monoclinic caesium dihydrogen phosphate (No. 11) | vdW-DF3-opt2 | formation enthalpy -1.93 eV/atom; vs experiment: formation enthalpy = -374 kcal/mol (298 K)
LiScHf2O6 (No. 146) | G0W0+BSE | EB of the lowest-lying direct exciton 0.878 eV | E_opt (first bright exciton) 6.020 eV | BSE refractive index at 589 nm 2.083
MgRuO4 (No. 30), at 600 K | r2SCAN meta-GGA | κL along a in a single 100 nm grain 2.9 W/m·K | intragranular κ_lat along the b axis (grain size 100 nm) 3.8 W/m·K | lattice thermal conductivity κL of an individual 100 nm crystallite along the c axis 4.7 W/m·K
BaZnFe6O11 (R-3m) | HSE06 hybrid DFT | computed energy band gap 2.64 eV
Gd6BiO12 (No. 148), at 600 K | r2SCAN meta-GGA | median MFP of heat-carrying phonons 20 nm | median group speed of heat-conducting phonon modes 2.7 km s⁻¹ | median lifetime of heat-carrying phonons 6.8 ps
Tl4MgCl6 (No. 167) | r2SCAN+rVV10 | mean Bader effective charge QB of Tl 0.75 e | mean Bader effective charge QB of Mg 1.74 e | mean Bader effective charge QB of Cl -0.79 e
Ni2O(SO4) (No. 12), at 300 K | r2SCAN+U | κ_lat 1.8 W/m·K | lattice thermal conductivity without isotope scattering 1.8 W/m·K | lattice thermal conductivity of a polycrystal with 100 nm grains 1.5 W/m·K | phonon thermal diffusivity Dph 0.78 mm²/s | CV 2.33 MJ/(m³ K)
RuRh2Pt (No. 139), (100) surface plane, 9.5 Å film | optB86b-vdW (remark: doubtful: it includes the strain energy of another functional's geometry) | E_surf 2.93 J/m2
CuHfSnO5 (No. 36) | r2SCAN+rVV10 | density ρ 8.41 g/cm^3 | E_hull (compound itself excluded from the hull) 172 meV/atom | cohesive energy (E_coh) 5.78 eV/atom
C15 TbMn2 (Fd-3m) | r2SCAN meta-GGA | formation enthalpy -0.09 eV/atom
CrP2Se6 (No. 146) | PBEsol+DMFT | long-time d-shell moment in the paramagnet (maximum over sites) 2.933 μB | maximum instantaneous local moment of a d shell 3.243 μB
Ti2MnPdPt2Al2 (P-4m2) | r2SCAN meta-GGA | net spin moment 0.00 μ_B/atom